Compound  Symmetry  Method  Remark  Result
MgTe2O5  Pbcn  r²SCAN0  -  unit cell volume 457.9 Å³; number of formula units Z 4
Ag5InSn2  Pmm2  DFT-PBE  -  conventional cell volume (Z = 1) 164.6 Å³
WV2TaC4  R3m  DFT-r2SCAN  -  volume of the unit cell (hexagonal axes) 237.3 Å³; number of formula units Z 3
Mg3ZrCu8  P3m1  DFT-r2SCAN  -  unit-cell volume 170.0 Å³; number of formula units Z 1
CsCd4As3  P4/mmm  DFT-r2SCAN  -  volume of the unit cell 224.8 Å³; number of atoms in the cell 8
sodium tantalum oxide  R3c  DFT (LDA)  -  cell volume V (hexagonal axes) 346.2 Å³; number of formula units Z 6
Mg2ScTa  Pmm2  DFT (LDA)  -  volume of the conventional unit cell (4 atoms) 77.50 Å³
NaFe6Co8Sb2  P4/mmm  DFT-r2SCAN  -  conventional cell volume 241.7 Å³; number of formula units Z 1
platinum diiodide  I4_1/a  HSE06+D3  -  cell volume (Z = 8) 726.5 Å³
AgIn5Se8  P-42m  r²SCAN+rVV10  -  unit cell volume (Z = 1) 396.3 Å³
Hf2MoRu  P4/mmm  vdW-DF2  -  unit cell volume (Z = 1) 74.98 Å³; volume per atom 18.75 Å³
Cd3Sn2Se2Te3  C2/m  PET-OMat-S (machine-learned potential)  -  unit-cell volume 574.3 Å³; number of formula units Z 2; volume per atom 28.72 Å³
NaCl-type calcium selenide  -  SevenNet-0 (machine-learned potential)  -  unit cell volume 212.1 Å³; number of atoms in the cell 8
perovskite YbGaO3  -  DFT-r2SCAN  -  unit cell volume 215.6 Å³; number of atoms in the cell 20
TiRuNiAl  F-43m  optPBE-vdW  -  cell volume V 217.4 Å³; number of formula units Z 4
Mg2HgMnTe4  P3m1  SevenNet-0 (machine-learned potential)  not the ground state  unit cell volume (8 atoms) 276.1 Å³